Simulation summary

* In2GaAs2Sb (No. 1): PET-OMAD-S (machine-learned potential) unit cell volume 169.3 Å³, number of atoms in the cell 6, volume per atom 28.22 Å³
* SiSb2Te4 (No. 166): rev-vdW-DF2 conventional cell volume (hexagonal axes, 21 atoms) 637.5 Å³, volume per atom 30.36 Å³
* Ti2Se (No. 164): SevenNet-0 (machine-learned potential) unit cell volume 53.99 Å³, number of formula units Z 1
* AgCdHgBSe4 (I-4): HSE06 volume of the conventional unit cell (16 atoms) 383.9 Å³
* SrAgI3Br3 (P1): SOGGA cell volume V 312.8 Å³, number of atoms in the cell 8, volume per atom 39.10 Å³
* CsBrO3 (R3m): r2SCAN unit-cell volume (hexagonal axes) 302.4 Å³, number of formula units Z 3
* beta-Zr (Im-3m): PBEsol cell volume V 43.59 Å³, number of atoms in the cell 2, volume per atom 21.80 Å³
* VCoP (Pnma): r2SCAN volume of the conventional unit cell 136.6 Å³, number of atoms in the cell 12, volume per atom 11.38 Å³
* Rb2Cu2Ti2PN3 (No. 42): PBEsol unit cell volume 727.7 Å³, number of formula units Z 4
* antifluorite magnesium plumbide: AM05 cell volume (Z = 4) 325.0 Å³, volume per atom 27.09 Å³
* Pd3Pt5Se8 (P1): PBEsol cell volume 312.3 Å³, number of formula units Z 1
* 2H-tungsten sulfoselenide: r²SCAN+rVV10 unit-cell volume 117.5 Å³, number of formula units Z 2, volume per atom 19.59 Å³
* Cs2LiNbO4 (No. 36): r2SCAN volume of the unit cell 653.1 Å³, number of atoms in the cell 32
* Zn3InGaN4 (No. 6): r2SCAN unit cell volume 894.2 Å³, number of atoms in the cell 72
* Cu3Au-type TiPt3: PBEsol unit cell volume (Z = 1) 59.11 Å³
* Y2ThS4 (Cmmm): r2SCAN unit cell volume 344.7 Å³, number of atoms in the cell 14
* hcp technetium (No. 194): MACE-MPA-0 (machine-learned potential) unit-cell volume (2 atoms) 29.34 Å³
* Ag2GaS3 (Imm2): r2SCAN volume of the conventional unit cell (Z = 2) 262.4 Å³
* BaMgBiF (No. 129): AM05 unit cell volume (Z = 2) 210.8 Å³
* RhPb2 (No. 139): r2SCAN unit cell volume (Z = 2) 143.5 Å³
* TiWO5 (No. 107): PET-OMAD-S (machine-learned potential) unit cell volume (14 atoms) 243.3 Å³, volume per atom 17.38 Å³
* MgZrN2 (No. 166): r2SCAN conventional cell volume (hexagonal axes, 12 atoms) 137.3 Å³
* CoNiGeSi (No. 31): PBEsol cell volume V 97.85 Å³, number of atoms in the cell 8
* ZnP2S6 (No. 122): r2SCAN unit cell volume (36 atoms) 816.1 Å³